DFT results

At the r2SCAN+rVV10 level, a LaLuO$_{3}$(100)/BaSrTi$_{2}$O$_{6}$(100) [perovskite (110)] stack shows a work of separation of 2.77 J/m², a shortest distance across of 1.98 Å and an interface dipole of -0.551 eV.

According to r2SCAN+rVV10, a RuSb$_{2}$(010)/Ca$_{3}$AsN(110) stack has a work of separation of 0.97 J/m², a shortest distance across of 2.57 Å and an interface dipole of 2.47 eV.